Simulation summary

When K3ScCl6 (R-3) is calculated with HSE06, the unit cell volume (hexagonal axes, 30 atoms) is 935.5 Å³ and the volume per atom is 31.18 Å³. We ran HSE06 on AgRbBi2S4 (C2) and found that its unit cell volume (Z = 2) is 509.3 Å³. When Ni3BSi (I4/mcm) is calculated with PBE, the unit cell volume (Z = 4) is 213.6 Å³. When Na3NbTe4 (P-43m) is calculated with PBE, the unit cell volume (Z = 1) is 441.3 Å³.